Simulation summary

Formula & Space group & Case & Functional & Remark & Result \\
\hline
Li3PrSb2 & P-3m1 & - & r2SCAN & - & K$_0$ 44 GPa \\
Cu(001) on a scheelite-structured PbWO$_4$(001) substrate & - & - & r²SCAN+rVV10 with HSE06 band edges & - & n-type SBH 1.48 eV \\
BaAgScS3 & Cmcm & - & r2SCAN & - & principal component of the electric field gradient at the scandium site 1.62 ×10²¹ V/m²; EFG asymmetry (Sc) 0.14; absolute value of the nuclear quadrupole coupling constant of scandium 8.63 MHz; maximum scandium nuclear quadrupole resonance (NQR) frequency 1.85 MHz \\
tetragonal SnO$_2$(100)/cubic NdN(100) junction & - & - & r²SCAN+rVV10 & - & ideal work of separation 0.969 J m-2; shortest interatomic distance across the interface 2.37 Å; interface dipole 2.40 eV \\
Co3Ni3Rh2 & Pmmn & - & r2SCAN & - & magnetisation μ$_{0M}$ 1.27 T; spin polarization ratio at the Fermi level -61 % \\
Ti$_4$VPd & #12 & point defect $\mathrm{Vac_{V}}$ (q = 0), V-rich growth conditions & r2SCAN & - & formation energy without structural relaxation 2.09 eV; change in total magnetization 3.9 Bohr magnetons \\
Ti2Pt9Sn & P4/mmm & - & r2SCAN & - & N_3d(E$_F$) of Ti in states/(eV·Ti atom) 0.10; N_5d(E$_F$) of Pt in states/(eV·Pt atom) 0.30; N_5s(E$_F$) of Sn in states/(eV·Sn atom) 0.006; N_5p(E$_F$) of Sn in states/(eV·Sn atom) 0.21 \\
CaNiRuGe$_2$ & #119 & - & r2SCAN & - & absolute value of the nuclear quadrupole coupling constant of nickel 3.30 MHz; maximum nickel nuclear quadrupole resonance (NQR) frequency 1.65 MHz; principal component of the electric field gradient at the ruthenium site -2.49 ×10²¹ V/m²; EFG asymmetry (Ru) 0.00; absolute value of the nuclear quadrupole coupling constant of ruthenium 27.7 MHz; maximum ruthenium nuclear quadrupole resonance (NQR) frequency 8.30 MHz \\
TiNbPt$_6$ & #123 & - & r²SCAN with spin–orbit coupling & - & orbital moment per Nb atom (M ∥ c) -0.012 Bohr magnetons \\
CoNi$_2$Rh$_3$Al$_6$ & #6 & - & HSE06 & - & net spin moment 0.08 Bohr magnetons per atom \\
V$_2$CAs MAX phase & - & - & r2SCAN & - & volume-normalized absorption cross section of a small nanosphere in water (400–700 nm) 15 μm²/μm³; volume-normalized absorption cross section of a small nanosphere in water (700–1350 nm) 4.5 μm²/μm³ \\
MoAl$_3$ & #12 & positive charge carriers (holes) & HSE06 with spin–orbit coupling & - & maximum S²σ/τ at 300 K 6.8 ×10¹⁰ W/(m K² s); maximum S²σ/τ at 600 K 13 ×10¹⁰ W/(m K² s); maximum S²σ/τ at 900 K 14 ×10¹⁰ W/(m K² s) \\
Ca$_2$BiAs & #123 & - & PET-OMat-S (machine-learned potential) & - & volume 27.7 Å³/atom \\
Pd$_8$AlSe$_2$ & #12 & - & r2SCAN & - & mean imaginary dielectric constant ε₂ due to interband transitions at wavelengths of 800 to 2500 nm 39 \\
La$_2$Ir$_3$Ge$_5$ & #72 & - & r2SCAN & - & K$_0$ 141 GPa \\
MgZnS2 & Pmc21 & - & r2SCAN & signs depend on the cell's orientation & ionic Pockels tensor component r$_{33}$^ion 0.28 pm/V; ionic Pockels tensor component r$_{42}$^ion -0.06 pm/V; ionic Pockels tensor component r$_{13}$^ion -0.02 pm/V; ionic Pockels tensor component r$_{23}$^ion -0.14 pm/V; ionic Pockels tensor component r$_{51}$^ion -0.08 pm/V \\